compound & space group & case & method & result \\
\hline
triclinic Sb$_2$S$_3$ & P-1 & temp. 300 K & r2SCAN+rVV10 & phonon thermal conductivity in the a direction inside one 100 nm grain 0.71 W m⁻¹ K⁻¹; b-axis κ$_{ph}$ within one 100 nm crystallite 0.75 W m⁻¹ K⁻¹; κ$_L$ along c in a single 100 nm grain 0.44 W m⁻¹ K⁻¹ \\
K3VBr6 & R-3c & at 300 K & r2SCAN+U+rVV10 & phonon thermal conductivity in the a direction inside one 100 nm grain 0.51 W m⁻¹ K⁻¹; b-axis κ$_{ph}$ within one 100 nm crystallite 0.51 W m⁻¹ K⁻¹; κ$_L$ along c in a single 100 nm grain 0.36 W m⁻¹ K⁻¹ \\
hexagonal CsCa(CO$_3$)F & P-62m & temp. 300 K & r2SCAN meta-GGA & phonon thermal conductivity in the a direction inside one 100 nm grain 1.2 W m⁻¹ K⁻¹; b-axis κ$_{ph}$ within one 100 nm crystallite 1.2 W m⁻¹ K⁻¹ \\
defect antifluorite Li$_6$CoO$_4$ & - & temp. 300 K & r2SCAN+U & phonon thermal conductivity in the a direction inside one 100 nm grain 4.3 W m⁻¹ K⁻¹; b-axis κ$_{ph}$ within one 100 nm crystallite 4.3 W m⁻¹ K⁻¹; κ$_L$ along c in a single 100 nm grain 4.8 W m⁻¹ K⁻¹ \\
BaCaGe & P4/nmm & at 600 K & r2SCAN meta-GGA & phonon thermal conductivity in the a direction inside one 100 nm grain 0.92 W m⁻¹ K⁻¹; b-axis κ$_{ph}$ within one 100 nm crystallite 0.92 W m⁻¹ K⁻¹; κ$_L$ along c in a single 100 nm grain 0.45 W m⁻¹ K⁻¹ \\
orthorhombic YOS & Cmce & temp. 300 K & r2SCAN meta-GGA & phonon thermal conductivity in the a direction inside one 100 nm grain 2.3 W m⁻¹ K⁻¹; b-axis κ$_{ph}$ within one 100 nm crystallite 6.8 W m⁻¹ K⁻¹; κ$_L$ along c in a single 100 nm grain 6.3 W m⁻¹ K⁻¹ \\
tetragonal SnGeMoO$_6$ & P4$_2$nm & temp. 300 K & r2SCAN meta-GGA & phonon thermal conductivity in the a direction inside one 100 nm grain 7.4 W m⁻¹ K⁻¹; b-axis κ$_{ph}$ within one 100 nm crystallite 7.4 W m⁻¹ K⁻¹; κ$_L$ along c in a single 100 nm grain 7.7 W m⁻¹ K⁻¹ \\
monoclinic Ca$_4$YO(BO$_3$)$_3$ & Cm & temp. 300 K & r2SCAN meta-GGA & b-axis κ$_{ph}$ within one 100 nm crystallite 1.4 W m⁻¹ K⁻¹ \\
monoclinic NiCo$_2$SiO$_4$ & Cm & temp. 300 K & r2SCAN+U & phonon thermal conductivity in the a direction inside one 100 nm grain 4.5 W m⁻¹ K⁻¹; b-axis κ$_{ph}$ within one 100 nm crystallite 7.1 W m⁻¹ K⁻¹; κ$_L$ along c in a single 100 nm grain 4.4 W m⁻¹ K⁻¹ \\
Ba3Sc2O5F2 & I4/mmm & at 300 K & r2SCAN meta-GGA & phonon thermal conductivity in the a direction inside one 100 nm grain 3.6 W m⁻¹ K⁻¹; b-axis κ$_{ph}$ within one 100 nm crystallite 3.6 W m⁻¹ K⁻¹; κ$_L$ along c in a single 100 nm grain 1.1 W m⁻¹ K⁻¹ \\
monoclinic Sr$_2$(CN$_2$)Cl$_2$ & C2/m & temp. 300 K & r2SCAN meta-GGA & phonon thermal conductivity in the a direction inside one 100 nm grain 3.4 W m⁻¹ K⁻¹; b-axis κ$_{ph}$ within one 100 nm crystallite 3.2 W m⁻¹ K⁻¹; κ$_L$ along c in a single 100 nm grain 2.6 W m⁻¹ K⁻¹ \\
orthorhombic ordered Cd$_{0.5}$Zn$_{0.5}$S & Pna2$_1$ & temp. 300 K & r2SCAN meta-GGA & phonon thermal conductivity in the a direction inside one 100 nm grain 3.5 W m⁻¹ K⁻¹; b-axis κ$_{ph}$ within one 100 nm crystallite 3.9 W m⁻¹ K⁻¹; κ$_L$ along c in a single 100 nm grain 3.8 W m⁻¹ K⁻¹ \\